Calculations on CsMnS2 in C2/m, monoclinic with r2SCAN+rVV10 yield an electron density-of-states effective mass of 1.3 m_e, a conduction band effective density of states Nc at room temperature of 3.8e+19 cm⁻³, an energy of the next same-spin conduction band above the lowest conduction band of 1.90 eV, a hole effective mass of 3.1 m_e, a hole density-of-states effective mass of 7.7 m_e and a hole effective density of states (Nv) at room temperature of 5.4e+20 cm⁻³.

With DFT-r2SCAN, we obtain for Cu3B6O12·H2O in Fdd2, orthorhombic an electron density-of-states effective mass of 22 m_e, a conduction band effective density of states Nc at room temperature of 2.6e+21 cm⁻³, an energy of the next same-spin conduction band above the lowest conduction band of 0.21 eV, an absolute energy difference between the majority- and minority-spin conduction band edges of 0.01 eV, a hole effective mass of 8.4 m_e and a hole density-of-states effective mass of 6.1 m_e.

Calculations on palladium(II) fluoride in P3121, trigonal with DFT-r2SCAN yield an electron density-of-states effective mass of 6.9 m_e, a conduction band effective density of states Nc at room temperature of 4.5e+20 cm⁻³, an energy separation to the next conduction band of 0.74 eV, a hole effective mass of 4.9 m_e, a hole density-of-states effective mass of 9.6 m_e and a hole effective density of states (Nv) at room temperature of 7.4e+20 cm⁻³.

With DFT-r2SCAN, we obtain for PtGaTaO6 in P42nm, tetragonal an electron density-of-states effective mass of 0.64 m_e, a conduction band effective density of states Nc at room temperature of 1.3e+19 cm⁻³, an energy separation to the next conduction band of 0.58 eV, a hole effective mass of 3.5 m_e, a hole density-of-states effective mass of 8.2 m_e and a hole effective density of states (Nv) at room temperature of 5.9e+20 cm⁻³.

With r2SCAN+rVV10, we obtain for Cs3Na3CdBr8 in R-3m an electron density-of-states effective mass of 0.47 m_e, a conduction band effective density of states Nc at room temperature of 8.1e+18 cm⁻³, an energy separation to the next conduction band of 1.11 eV, a hole effective mass of 5.0 m_e, a hole density-of-states effective mass of 9.4 m_e and a hole effective density of states (Nv) at room temperature of 7.2e+20 cm⁻³.

Calculations on C8H10N4OS2 in P21 with r2SCAN+rVV10 yield an electron density-of-states effective mass of 4.2 m_e, a conduction band effective density of states Nc at room temperature of 2.1e+20 cm⁻³, an energy separation to the next conduction band of 0.00 eV, a hole effective mass of 2.7 m_e, a hole density-of-states effective mass of 2.9 m_e and a hole effective density of states (Nv) at room temperature of 1.3e+20 cm⁻³.

Calculations on AlTiTaO6 in P-31c, trigonal with DFT-r2SCAN yield an electron density-of-states effective mass of 2.7 m_e, a conduction band effective density of states Nc at room temperature of 1.1e+20 cm⁻³, an energy separation to the next conduction band of 0.28 eV, a hole effective mass of 1.1 m_e, a hole density-of-states effective mass of 1.6 m_e and a hole effective density of states (Nv) at room temperature of 5e+19 cm⁻³.

Calculations on La2NiRhO6 in P21/c, monoclinic with r2SCAN+U yield an electron density-of-states effective mass of 14 m_e, a conduction band effective density of states Nc at room temperature of 1.3e+21 cm⁻³, an energy of the next same-spin conduction band above the lowest conduction band of 0.00 eV, a hole effective mass of 19 m_e, a hole density-of-states effective mass of 12 m_e and a hole effective density of states (Nv) at room temperature of 1.1e+21 cm⁻³.

With r2SCAN+U, we obtain for RbUCl5 in C2/c, monoclinic an electron density-of-states effective mass of 20 m_e, a conduction band effective density of states Nc at room temperature of 2.2e+21 cm⁻³, an energy of the next same-spin conduction band above the lowest conduction band of 0.30 eV, a hole density-of-states effective mass of 28 m_e, a hole effective density of states (Nv) at room temperature of 3.7e+21 cm⁻³ and a spacing between the uppermost valence band and the next one of like spin of 0.02 eV.

Calculations on Na2NiO3 in Fddd, orthorhombic with r2SCAN+U yield an electron density-of-states effective mass of 5.4 m_e, a conduction band effective density of states Nc at room temperature of 3.2e+20 cm⁻³, an energy separation to the next conduction band of 0.04 eV, a hole effective mass of 12 m_e, a hole density-of-states effective mass of 16 m_e and a hole effective density of states (Nv) at room temperature of 1.6e+21 cm⁻³.

With r2SCAN+rVV10, we obtain for hydrazoic acid in Cc, monoclinic an electron density-of-states effective mass of 10 m_e, a conduction band effective density of states Nc at room temperature of 8.2e+20 cm⁻³, an energy separation to the next conduction band of 0.00 eV, a hole effective mass of 23 m_e, a hole density-of-states effective mass of 21 m_e and a hole effective density of states (Nv) at room temperature of 2.5e+21 cm⁻³.

Calculations on KLuP2S6 in P-1 with DFT-r2SCAN yield an electron density-of-states effective mass of 2.4 m_e, a conduction band effective density of states Nc at room temperature of 9.1e+19 cm⁻³, an energy separation to the next conduction band of 0.32 eV, a hole effective mass of 2.0 m_e, a hole density-of-states effective mass of 3.7 m_e and a hole effective density of states (Nv) at room temperature of 1.8e+20 cm⁻³.

With r2SCAN+U, we obtain for Ca2Gd2NiMnO8 in Cm, monoclinic an electron density-of-states effective mass of 4.3 m_e, a conduction band effective density of states Nc at room temperature of 2.2e+20 cm⁻³, an energy of the next same-spin conduction band above the lowest conduction band of 0.61 eV, an absolute energy difference between the majority- and minority-spin conduction band edges of 0.81 eV, a hole effective mass of 0.77 m_e and a hole density-of-states effective mass of 1.4 m_e.

With DFT-r2SCAN, we obtain for CsCF5 in Amm2 an electron density-of-states effective mass of 0.61 m_e, a conduction band effective density of states Nc at room temperature of 1.2e+19 cm⁻³, an energy separation to the next conduction band of 2.12 eV, a hole effective mass of 4.3 m_e, a hole density-of-states effective mass of 11 m_e and a hole effective density of states (Nv) at room temperature of 8.7e+20 cm⁻³.

With r2SCAN+rVV10, we obtain for RbBiSnBr6 in P312 an electron density-of-states effective mass of 0.70 m_e, a conduction band effective density of states Nc at room temperature of 1.5e+19 cm⁻³, an energy separation to the next conduction band of 0.42 eV, a hole effective mass of 4.8 m_e, a hole density-of-states effective mass of 6.1 m_e and a hole effective density of states (Nv) at room temperature of 3.8e+20 cm⁻³.

With r2SCAN+U, we obtain for KCrV2O7 in P2/c, monoclinic an electron density-of-states effective mass of 6.5 m_e, a conduction band effective density of states Nc at room temperature of 4.1e+20 cm⁻³, an energy of the next same-spin conduction band above the lowest conduction band of 0.04 eV, an absolute energy difference between the majority- and minority-spin conduction band edges of 0.03 eV, a hole effective mass of 12 m_e and a hole density-of-states effective mass of 14 m_e.